Calculated properties

[GGA-PBEsol] Ba2BiI [No. 166]: lowest zone-center optical phonon frequency (negative if imaginary) = 54.03 cm⁻¹, mean linear expansion coefficient α at room temperature = 22.65 10⁻⁶/K, Grüneisen parameter at room temperature = 1.553, constant-pressure heat capacity at room temperature = 101.92 J/(mol K), 298.15 K entropy = 219.48 J/(mol K)
[GGA-PBEsol] ScYAuAg [No. 216]: lowest zone-center optical phonon frequency (negative if imaginary) = 52.71 cm⁻¹, mean linear expansion coefficient α at room temperature = 14.54 10⁻⁶/K, Grüneisen parameter at room temperature = 2.075, constant-pressure heat capacity at room temperature = 102.08 J/(mol K), 298.15 K entropy = 191.04 J/(mol K)